Computed values

## AgGeF5 (C2/c)
r²SCAN shifted to the HSE06 gap results
589 nm index of refraction with vibration direction approximately normal to (100): 1.47
index of refraction along b at a wavelength of 589 nm: 1.48
principal refractive index at 589 nm (axis inclined 9° to c): 1.48

## Cs<sub>2</sub>Np<sub>2</sub>SnSe<sub>6</sub> (C2/m, no. 12)
r²SCAN+rVV10 results
energy separation to the next valence band of the same spin: 0.00 eV

## BaTaNO2 (P4mm)
HSE06 results
remark: doubtful: two programs disagree under PBEsol
calculated bandgap energy: 2.60 eV
experiment: BaTaNO2 (perovskite, Pm-3m): optical gap = 1.9 eV (powder, from absorption onset wavelength, diffuse reflectance)

## NaCd<sub>2</sub>InS<sub>4</sub> (Cm, no. 8)
HSE06 results
volume: 26.1 A^3/atom

## Pb(NH3)2F2 (C2/m)
r²SCAN+rVV10 results
formation energy relative to the convex hull: 32 meV/atom
cohesive energy E<sub>c</sub>: 3.53 eV atom⁻¹
crystal density: 3.88 g/cm^3
formation energy with SOC: -0.908 eV atom⁻¹

## Ga2AlN2As (Imm2), (100) surface, 6.8 Å film
vdW-DF-cx results
remark: doubtful: it includes the strain energy of another functional's geometry
specific surface energy: 1.12 J m-2

## AgMn(PO<sub>4</sub>)<sub>2</sub> (C2/m, no. 12)
r²SCAN+U shifted to the HSE06 gap results
RI (long-wavelength limit): 2.17
electronic contribution to the dielectric constant: 4.71
RI at 589 nm: 2.51
Δn(λ → ∞): 0.277
Δn(589 nm): 0.591
direct optical absorption onset E<sub>onset</sub> at 1 μm⁻¹: 2.13 eV

## Sc<sub>2</sub>C(01-11) (P-3m1) on top of Y<sub>2</sub>SiO<sub>5</sub>(10-1) (C2/c)
r²SCAN+rVV10 results
shortest distance across the interface: 2.07 Å
interface dipole (ID): 0.231 eV

## CaSnO3 (R-3), O vacancy
r²SCAN with HSE06 band edges results
remark: further charges may be stable
double donor level (2+/+) above E<sub>v</sub>: 2.62 eV
double donor level (2+/+) below E<sub>c</sub>: 2.18 eV
donor level (+/0) above E<sub>v</sub>: 2.88 eV
donor level (+/0) below E<sub>c</sub>: 1.91 eV

## Mg<sub>4</sub>Pd<sub>2</sub>AgAu (R-3m, no. 166)
r2SCAN results
bare plasma frequency ω<sub>pl</sub>: 7.57 eV
root-mean-square Fermi velocity: 10.8 ×10⁵ m/s
interconnect figure of merit ρλ: 9.59 ×10⁻¹⁶ Ω m²
ω<sub>p</sub>,min: 7.39 eV
maximum plasma frequency: 7.66 eV
product of resistivity and electron mean free path along the most favourable axis: 9.44 ×10⁻¹⁶ Ω m²

## CaIn<sub>3</sub>Ga (C2/m, no. 12)
r2SCAN results
electric field gradient V<sub>zz</sub> at Ca: 0.44 ×10²¹ V/m²
asymmetry parameter of the electric field gradient at Ca: 0.18
modulus of the calcium nuclear quadrupole coupling e²Qq/h: 0.437 MHz
position of the highest-frequency peak in the calcium NQR spectrum: 0.093 MHz
electric field gradient V<sub>zz</sub> at Ga: 1.98 ×10²¹ V/m²
asymmetry parameter of the electric field gradient at Ga: 0.87

## Zn5SSe2Te2 (R3m)
TASK results
effective mass of electrons: 0.20 m_e

## KSc<sub>2</sub>F<sub>7</sub> (Cmmm, no. 65), Zn<sub>Sc</sub>
HSE06 results
remark: further charges may be stable
acceptor level (0/−) above E<sub>v</sub>: 1.67 eV
acceptor level (0/−) below E<sub>c</sub>: 6.67 eV

## Au<sub>2</sub>AgIn<sub>2</sub>Sn (P-4m2, no. 115), (001) biaxial strain, ε = -0.75%
r2SCAN results
unit-cell edge length a: 4.608 Å
c: 6.520 Å
crystal density: 10.20 g/cm^3
mean NN distance: 2.821 Å
shortest Sn–neighbor distance in the first coordination shell: 2.817 Å
longest Sn–neighbour distance in the first coordination sphere: 2.817 Å

## ordered CdSe<sub>0.2</sub>S<sub>0.8</sub> (R3m, no. 160)
r²SCAN+rVV10 results
κ<sub>L</sub> along the highest-κ direction at 300 K (r2SCAN, BTE): 6.64 W m-1 K-1

## Tl<sub>2</sub>SiS<sub>3</sub> (P-1, no. 2), Si<sub>S</sub>, atomic position 2i: 0.48, 0.75, 1.0
r²SCAN+rVV10 with HSE06 band edges results
transition level (2+/0) above E<sub>v</sub>: 0.72 eV
transition level (2+/0) below E<sub>c</sub>: 1.92 eV
double acceptor level (−/2−) above E<sub>v</sub>: 1.77 eV
double acceptor level (−/2−) below E<sub>c</sub>: 0.87 eV

## TiAg (Pm-3m)
PBEsol results
N(E) within ~0.2 eV of E<sub>F</sub>: 0.964 states/eV per atom
average Fermi velocity: 2.876 10⁵ m/s
spin polarization near E<sub>F</sub>: -0.65 %
largest on-site spin moment: 0.738 μ_B
total-energy difference E − E_P4/mmm: 71.45 meV/atom

## BaSrCa<sub>2</sub>Pt (P4/mmm, no. 123)
PBEsol results
resistivity–mean free path product in the basal plane: 25.12 10⁻¹⁶ Ω m²
ρλ figure of merit for c-axis transport: 30.30 10⁻¹⁶ Ω m²
ν<sub>VRH</sub>: 0.280
longitudinal wave velocity of the polycrystalline aggregate: 3.249 km s⁻¹
transverse acoustic velocity v<sub>T</sub> in polycrystalline form: 1.795 km s⁻¹
Θ<sub>D</sub> (elastic): 176.1 K

## ThZr<sub>2</sub>F<sub>12</sub> (C2/m, no. 12), electron transport
HSE06 with spin–orbit coupling results
absolute Seebeck coefficient S(T = 900 K) at doping level N = 1e+18 cm⁻³: -744 uV/K
absolute Seebeck coefficient S(T = 900 K) at doping level N = 1e+19 cm⁻³: -546 uV/K
absolute Seebeck coefficient S(T = 900 K) at doping level N = 1e+20 cm⁻³: -347 uV/K
absolute Seebeck coefficient S(T = 900 K) at doping level N = 1e+21 cm⁻³: -150 uV/K

## CoPt7 (Fm-3m), (111) surface, ending in CoPt3 over 4 Pt
r2SCAN results
workfunction: 5.49 eV

## Rb3GePSe7 (P-1), Cl on Se's site, site 2i at 0.47 0.48 0.7, in the growth that favours it most
r²SCAN+rVV10 with HSE06 band edges results
defect formation energy of the +1 charge state for E<sub>F</sub> at the valence band edge: 0.18 eV
defect formation energy of the 0 charge state for E<sub>F</sub> at the valence band edge: 1.07 eV
defect formation energy of the -1 charge state for E<sub>F</sub> at the valence band edge: 2.40 eV

## RbOH (Cmc2<sub>1</sub>, no. 36), electron transport
r²SCAN with spin–orbit coupling results
peak τ-scaled power factor σS²/τ at 300 K: 2.7 ×10¹⁰ W/(m K² s)
peak τ-scaled power factor σS²/τ at 600 K: 7.4 ×10¹⁰ W/(m K² s)
peak τ-scaled power factor σS²/τ at 900 K: 13 ×10¹⁰ W/(m K² s)

## Ag<sub>4</sub>BiF<sub>7</sub> (C2/m, no. 12)
r²SCAN+rVV10 results
splitting of the top two valence bands: 0.00 eV

## Li<sub>2</sub>B<sub>4</sub>O<sub>7</sub> (I4<sub>1</sub>cd, no. 110)
rVV10 results
ΔE<sub>f</sub>: -2.53 eV atom⁻¹
experiment: formation enthalpy = -3363.9 kJ/mol

## YSc2InN4 (P4mm), +2.25% biaxial strain in the (001) plane
PET-OMAD-S+D3(BJ) (machine-learned potential) results
strain-induced change in total energy: 13.93 meV/atom
mean biaxial stress (tension positive): 7.743 GPa

## CrTaSe<sub>5</sub> (P2<sub>1</sub>/m, no. 11)
r²SCAN+rVV10 results
electric field gradient V<sub>zz</sub> at Cr: 2.06 ×10²¹ V/m²
asymmetry parameter of the electric field gradient at Cr: 0.04
modulus of the chromium nuclear quadrupole coupling e²Qq/h: 7.46 MHz
position of the highest-frequency peak in the chromium NQR spectrum: 3.73 MHz
electric field gradient V<sub>zz</sub> at Ta: 4.87 ×10²¹ V/m²
asymmetry parameter of the electric field gradient at Ta: 0.20

## amorphous Al2O3, Ca on Al's site, mean over sites
HSE06 results
remark: this method missed its lab check; a learned potential made the glass; only 2 of 6 sites gave a value
ε<sub>vert</sub>(0→-1) − E<sub>VBM</sub>: 3.58 eV
vertical CTL (0 → -1) depth from the CBM: 2.01 eV

## BaNiC<sub>2</sub>O<sub>6</sub> (R-3m, no. 166)
MACE-MPA-0 (machine-learned potential) results
remark: not the ground state
bulk modulus B: 76 GPa

## Y<sub>2</sub>Cu<sub>3</sub>Ga<sub>6</sub> (P-62m, no. 189)
r2SCAN results
mean Y Bader volume: 16.2 Å3
mean Cu Bader volume: 17.3 Å3
mean Ga Bader volume: 18.1 Å3

## HfFeGe (P4/nmm, no. 129)
r2SCAN results
magnetization: 0.62 T
Fermi-level spin polarization: 2 %

## C<sub>3</sub>H<sub>6</sub>N<sub>10</sub>O<sub>3</sub> (P1, no. 1), at p = 2 GPa
mBEEF results
calculated bandgap energy: 1.36 eV

## CaMn8S16 (P-3m1), at 600 K
r²SCAN+rVV10 results
remark: metallic, and in good metals electrons carry most of the heat; the lattice part leaves out scattering by electrons, so may be too high
lattice contribution to the thermal conductivity along a within one grain of size 100 nm: 4.0 W m-1 K-1
grain-interior phonon thermal conductivity parallel to b at 100 nm grain size: 4.0 W m-1 K-1
lattice thermal conductivity along the c axis within a single 100 nm grain: 0.64 W m-1 K-1